First-principles data

crystal & space group & functional & atomic volume [Å³/atom] \\
\hline
tetragonal Ir2Au3 & P4/nmm & r²SCAN & 16.1 \\
rhombohedral AgIn3Sn2S8 & R3m & r²SCAN & 23.9 \\
A15 Nb3Al & Pm-3n & OFR2 & 17.2 \\
orthorhombic LaInCaTe3 & Cmcm & PBEsol & 36.1 \\
tetragonal La2AuIn & P4/mmm & r²SCAN & 28.9 \\
monoclinic Rb2AcYTe3S & Pm & PBEsol & 36.8 \\
monoclinic C13H16S5 & P21 & r2SCAN+rVV10 & 10.6 \\
tetragonal Zr2AlSb2 & P4/nmm & r2SCAN+rVV10 & 22.7 \\